Simulation summary

Sc5CsS8 in C2/m, 300 K by DFT (r2SCAN) → median vg of heat-carrying phonons along the κ_max direction 1.8 km/s, median relaxation time of heat-carrying phonons along the highest-κ direction 3.4 ps
C11H9CuIN3O in P-1, p-type carriers by HSE06 + SOC (remark: The holes are so heavy that they may hop rather than move in bands, which the calculation assumes) → (S²σ/τ)_max at T = 900 K 0.46 ×10¹⁰ W/(m K² s)
Ta5HfB4 in P4/m by DFT (r2SCAN) → 11 component of the elastic stiffness tensor in Voigt notation 518 GPa, 12 component of the elastic stiffness tensor in Voigt notation 100 GPa, 13 component of the elastic stiffness tensor in Voigt notation 141 GPa, 33 component of the elastic stiffness tensor in Voigt notation 448 GPa, 44 component of the elastic stiffness tensor in Voigt notation 197 GPa, 66 component of the elastic stiffness tensor in Voigt notation 156 GPa
Na2VO6P in P21/c by r2SCAN shifted to the HSE06 gap → refractive index n (λ → ∞) 1.70, optical dielectric constant 2.89, refractive index n (λ = 589 nm) 1.73, optical birefringence (λ → ∞) 0.045, Δn(589 nm) 0.051, Abbe number 33
SnPt2CaSi in P4/nmm by DFT (r2SCAN) (remark: metallic, and in good metals electrons carry most of the heat) → B/G 3.44, longitudinal sound velocity vL 4.11 km/s, shear wave velocity 1.88 km/s, average speed of sound 2.12 km/s, Debye temperature 234 K, amorphous limit of the lattice thermal conductivity 0.60 W/(m·K)
chalcopyrite CdSiAs2, Si self-interstitial (Si_i) by r2SCAN with HSE06 band edges → number of unpaired electrons per defect of charge +2 0.00, number of unpaired electrons per defect of charge +1 1, number of unpaired electrons per defect of charge 0 0.00
orthorhombic BiSbSe3 in Pnma, antisite Se on the Bi sublattice (SeBi) by hybrid DFT (HSE06) → trap level Et − Ev (-1/+1) 0.64 eV, trap depth Ec − Et (-1/+1) 0.70 eV
Ga3RhTa2 in P63/mmc by DFT (r2SCAN) → volume 15 A^3/atom
C2H3N in Cmc21 by r2SCAN+rVV10 → 11 component of the elastic stiffness tensor in Voigt notation 22.0 GPa, 12 component of the elastic stiffness tensor in Voigt notation 4.3 GPa, 13 component of the elastic stiffness tensor in Voigt notation 7.5 GPa, 22 component of the elastic stiffness tensor in Voigt notation 25.6 GPa, 23 component of the elastic stiffness tensor in Voigt notation 10.8 GPa, 33 component of the elastic stiffness tensor in Voigt notation 20.4 GPa
Hf4PtCo in P4/mmm by PBEsol+DMFT → largest local d moment surviving at long times in the paramagnet 0.575 μ_B, max. instantaneous d moment 1.532 μ_B, effective mass enhancement 1.490
Al4Pr3Si6 in P-3m1 by DFT (r2SCAN) → 11 component of the elastic stiffness tensor in Voigt notation 139 GPa, 12 component of the elastic stiffness tensor in Voigt notation 55.5 GPa, 13 component of the elastic stiffness tensor in Voigt notation 51.9 GPa, 33 component of the elastic stiffness tensor in Voigt notation 133 GPa, 44 component of the elastic stiffness tensor in Voigt notation 53.8 GPa, 14 component of the elastic stiffness tensor in Voigt notation 15.4 GPa
Na3AlCr2S6 in C2/m by DFT (r2SCAN) → ⟨μ_spin(Cr)⟩ including induced moments 3 μ_B
Ga2SnO4 in Ama2 by DFT (r2SCAN) (remark: without LO-TO splitting) → maximum zone-center phonon frequency (no LO-TO splitting) 798 1/cm
eta-TiNi3 in P63/mmc by LAK → elastic tensor component C33 389 GPa, elastic tensor component C44 80.8 GPa, elastic tensor component C66 100 GPa
AlIn3P2As2 in P3m1, -4.5% uniaxial deformation along [1-100], cell otherwise fixed by hybrid DFT (HSE06) → ⟨dNN⟩ 2.488 Å, d_min(P–first shell) 2.417 Å, longest P–X distance (X = first-shell neighbor) 2.547 Å
amorphous silicon calcium oxynitride (Ca/(Si+Ca) = 0.08, N/(N+O) = 0.28) by r2SCAN+rVV10 (remark: a learned potential made the glass) → mass density (ρ) 2.487 g/cm^3, Young modulus 98.527 GPa, mean cation coordination number 4.101, avg. bond length 1.742 Å, energy of formation ΔEf -2.370 eV atom⁻¹
AlZnAgSc in F-43m by hybrid DFT (HSE06) → density of states N(E) averaged over approximately EF ± 0.2 eV 0.257 states/eV per atom, mean magnitude of the group velocity on the Fermi surface 9.467 10⁵ m/s, GH 37.65 GPa, Hill Young's modulus EH 99.46 GPa, elastic tensor component C11 117.0 GPa, elastic tensor component C12 80.35 GPa
RhNiCoTi in Pmmm by DFT (r2SCAN) → volume-normalized absorption cross section of a small nanosphere in water (400–700 nm) 7.0 μm²/μm³, volume-normalized absorption cross section of a small nanosphere in water (700–1350 nm) 2.4 μm²/μm³
Ag3GeI2F6 in C2/m by DFT (r2SCAN) → ⟨q_Bader⟩(Ag) 0.63 e, ⟨q_Bader⟩(Ge) 2.78 e, ⟨q_Bader⟩(I) -0.06 e, ⟨q_Bader⟩(F) -0.76 e
TaAm2ScO7 in Imma by DFT (r2SCAN) → Sc 3d electron count per atom (filled states) 1.1, centroid of the occupied Sc 3d PDOS (E_VBM = 0) -4.52 eV, Am 6d electron count per atom (filled states) 1.1, centroid of the occupied Am 6d PDOS (E_VBM = 0) -5.06 eV, Am 5f electron count per atom (filled states) 6.3, centroid of the occupied Am 5f PDOS (E_VBM = 0) -1.09 eV
tetragonal TaP (001)/scheelite HfGeO4 (001) interface by r2SCAN+rVV10 → shortest film–substrate distance 2.08 Å
monoclinic HfO2 in P21/c, N on O's site by hybrid DFT (HSE06) (remark: the host may rearrange around N_O(+6); N_O(+6) may not be converged) → total magnetic moment in charge state +6 1 μ_B
VBi3O7 in P-1 by r2SCAN+rVV10 → calculated density 7.83 g/cm^3, energy relative to competing phases 17 meV per atom, cohesive energy (E_coh) 4.76 eV atom⁻¹
amorphous SiN (atomic ratio Si:N = 42.9:57.1), Fe substitutional on Si (FeSi), site-to-site average by hybrid DFT (HSE06) (remark: this method failed its lab check in oxides; a learned potential made the glass) → trap level Et − Ev (-2/-1) 2.55 eV, trap depth Ec − Et (-2/-1) 1.66 eV
NiCaP2O7 in P-1 by hybrid DFT (HSE06) → optical dielectric constant 2.86, refraction index 1.69, n_max − n_min 0.025, R (below Eg) 0.066, high-frequency polarizability α∞ 11.4 Å³ per formula unit
C32H40N2S2 in P-1 by r2SCAN+rVV10 → Bader volume averaged over C sites 9.4 Å3, Bader volume averaged over H sites 6.6 Å3, Bader volume averaged over N sites 15.9 Å3, Bader volume averaged over S sites 24.4 Å3
AlIn7P8 in F-43m, antisite P on the Al sublattice (PAl) by r2SCAN+rVV10 with HSE06 band edges → number of unpaired electrons per defect of charge +2 0.00, number of unpaired electrons per defect of charge +1 1, number of unpaired electrons per defect of charge 0 0.00, number of unpaired electrons per defect of charge -1 1
CrRb2F5 in Pnma by r2SCAN+U → B/G 1.72, longitudinal sound velocity vL 4.10 km/s, shear wave velocity 2.34 km/s, average speed of sound 2.61 km/s, Debye temperature 307 K, amorphous limit of the lattice thermal conductivity 0.77 W/(m·K)
C8H10Cl6Mo2O5S in P-1 by r2SCAN+rVV10 → E_above_hull 192 meV per atom, cohesive energy (E_coh) 4.47 eV atom⁻¹, calculated density 2.38 g/cm^3
MoK2O2S2 in C2/c by r2SCAN+rVV10 → root-mean-square displacement of K along one axis at 0 K 0.064 Å, root-mean-square displacement of Mo along one axis at 0 K 0.042 Å, root-mean-square displacement of O along one axis at 0 K 0.070 Å, root-mean-square displacement of S along one axis at 0 K 0.063 Å
In3Zn3Ir4 in P2/m by DFT-PBEsol → K0 156 GPa
K2OHBr in P21/m, O self-interstitial (O_i), defect formation energy minimized over growth conditions by r2SCAN with HSE06 band edges → defect formation enthalpy with the Fermi energy at midgap 1.89 eV